Simulation summary

At the PBEsol level, ilmenite-type MgGeO3 [No. 148] (at 12 GPa) shows a volume change of -5.792 %.